First-principles data

According to r2SCAN, Nb$_5$Rh (Cmmm, orthorhombic) has a Nb 4d partial density of states at the Fermi level per eV per Nb atom of 0.71 and a Rh 4d partial density of states at the Fermi level per eV per Rh atom of 0.50.
According to r2SCAN with HSE06's shift, amorphous Ge50Se27Te23 (remark: a learned potential made the glass; this method failed a lab check: Tauc gap, between like materials) has a calculated Tauc gap of 0.594 eV.
At the r2SCAN+rVV10 level, InGeSe$_3$ (R$\bar{3}$, rhombohedral) shows an orientation-averaged dn/dp of 73.00 10⁻³ per GPa, a max. stress optical coefficient (SOC) of 101.85 per TPa, a max. AOFM for longitudinal acoustic waves of 1197.11 10⁻¹⁵ s³/kg and a largest Brillouin scattering figure of merit n⁷p²/ρv of 3666 10⁻⁹ m² s/kg.
According to r2SCAN, Ag2Mn2InS6 (C2/m) has an Ag 4d partial density of states at the Fermi level per eV per Ag atom of 0.067, a Mn 3d partial density of states at the Fermi level per eV per Mn atom of 0.43, an In 5s partial density of states at the Fermi level per eV per In atom of 0.009, an In 5p partial density of states at the Fermi level per eV per In atom of 0.039 and a S 3p partial density of states at the Fermi level per eV per S atom of 0.31.
At the HSE06 level, Mo$_3$Ru$_2$Ni(11$\bar{2}$0) surface (P$\bar{6}$m2, hexagonal) (film 5.4 angstroms in thickness) (remark: doubtful: it includes the strain energy of another functional's geometry) shows a specific surface energy of 2.7 J/m^2.
According to HSE06, chlorine at an interstitial site in SiN$_{1.333}$ glass (remark: this method failed its lab check in oxides; a learned potential made the glass) has a standard deviation of the (+1/0) charge transition level above the VBM across sites of 0.88 eV, a standard deviation of the (0/-1) charge transition level above the VBM across sites of 0.33 eV and a standard deviation of the (+1/-1) charge transition level above the VBM across sites of 0.53 eV.
According to HSE06, K$_3$F$_2$Br (Immm, orthorhombic) (uniaxial strain ε = +3% along [100]) has a calculated smallest direct gap of 5.816 eV, a strain energy per atom of 1.456 meV/atom and a longitudinal stress in uniaxial tension (+) or compression (−) of 0.591 GPa.
According to r2SCAN+U, CsBe₂UF₈ (#155) has a convex hull distance ΔE$_{hull}$ of 73 meV/atom and a ρ of 4.47 g/cc.
According to HSE06, NaTlMg$_2$F$_6$ (P4/mmm, tetragonal) has a calculated E$_g$ of 5.7 eV.
According to r2SCAN+rVV10, Ca$_2$CdCl$_6$ (C2/m, monoclinic) has a mean atomic volume of 27 Å3/atom.
At the r2SCAN level, Ba4SrAu2S4O4 (Immm) shows a ρ of 5.928 g/cc, an average distance from each atom to its closest neighbor of 2.366 Å, an a of 7.641 Å, a cell parameter along the b axis of 8.805 Å, a lattice parameter c of 10.19 Å and a mean O NN distance of 2.065 Å.
According to PBEsol, Bi$_3$SbS$_6$(110) surface (Cmc2$_1$, orthorhombic) (film 8.5 angstroms in thickness) has a calculated smallest direct gap of 0.779 eV.
At the HISS level, NiAlAsSe (R3m) shows a calculated E$_g$ of 0.0 eV.
At the an estimate of Ce³⁺'s light (r2SCAN+U ΔSCF and a learned potential's force constants) level, rhombohedral YOF (R-3m) shows an estimated Stokes shift of the Ce³⁺ emission of 0.22 eV and an estimated FWHM of each of the two Ce³⁺ emission bands at room temperature of 202 meV.
At the r2SCAN+rVV10 level, SrLa2InO (P4/mmm) shows an electric field gradient V$_{zz}$ at Sr of -2.87 ×10²¹ V/m², a strontium electric field gradient (EFG) asymmetry parameter of 0.00, a magnitude of C$_Q$(Sr) of 21.2 MHz, a highest NQR transition frequency for Sr of 3.53 MHz, an electric field gradient V$_{zz}$ at La of -10.4 ×10²¹ V/m² and a lanthanum electric field gradient (EFG) asymmetry parameter of 0.25.
At the r2SCAN level, NaIn (Fd-3m) shows a Re(ε) at 633 nm of 15 and an imaginary part of the dielectric function at 633 nm of 55.